First-principles data

| Compound | Space group | Functional | Computed band gap [eV] |
|---|---|---|---|
| RbMgSF | P63mc | r2SCAN+rVV10 | 4.03 |